DFT results

Calculations on CsPrZnTe3 (Cmcm) with r²SCAN+rVV10 yield a max. phonon frequency of 192 1/cm, a highest LO phonon frequency at Γ of 192 1/cm, a first moment of the normalized phonon density of states of 93 1/cm, a Debye temperature Θ_D based on the mean phonon frequency ⟨ω⟩ of 179 K, a largest phonon band gap of 0 1/cm and an energy of zero-point lattice vibrations of 17.3 meV atom⁻¹.
Calculations on Ca₂ZrSe₄ (Pbam) with r²SCAN+rVV10 yield an EFG V_zz (Ca) of 2.00 ×10²¹ V/m², an asymmetry parameter of the electric field gradient at Ca of 0.64, a modulus of the calcium nuclear quadrupole coupling e²Qq/h of 1.97 MHz, a highest-frequency Ca NQR line of 0.404 MHz, an EFG V_zz (Zr) of -5.54 ×10²¹ V/m² and an asymmetry parameter of the electric field gradient at Zr of 0.07.
With r²SCAN+U+rVV10, we obtain for KCu₂MnCl₈ (P1̄) a total magnetic moment per atom of 0.00 μB per atom.
With DFT (r2SCAN), we obtain for LiTlPaS4 (P21/m) a Li–S nearest-neighbor distance of 2.33 Å, a Pa–S nearest-neighbor distance of 2.59 Å and a Tl–S nearest-neighbor distance of 2.99 Å.
Calculations on indium oxybromide (Pmmn) with r²SCAN+rVV10 yield a max. phonon frequency of 631 1/cm, a first moment of the normalized phonon density of states of 233 1/cm, a Debye temperature Θ_D based on the mean phonon frequency ⟨ω⟩ of 446 K, a largest phonon band gap of 35 1/cm, an energy of zero-point lattice vibrations of 43.3 meV atom⁻¹ and a constant-volume specific heat capacity at 298 K of 0.310 J/g·K.
Calculations on the (010) ZrCuSn surface (Pnma) (film thickness 4.3 Å) with DFT (LDA) (remark: doubtful: it includes the strain energy of another functional's geometry) yield a specific surface energy of 1.68 J/m2.
Calculations on RbKAuP (P2₁/m) with r²SCAN+rVV10 shifted to the HSE06 gap yield a calculated absorption onset relative to the band gap of 0.48 eV, a threshold energy for direct absorption of 10 per micrometer of 2.42 eV, an α at 589 nm (direct transitions only) of 1.2 per μm and a limiting efficiency of a 0.5-micrometre-thick solar cell based on the direct absorption spectrum of 20.7 %.
With r²SCAN with HSE06 band edges, we obtain for the largely disordered Hf₃Ca/a-HfO₂ interface, interfacial oxygen 4.5 nm⁻² (remark: a learned potential made the glass; doubtful) a Schottky barrier to the valence band of 4.575 eV.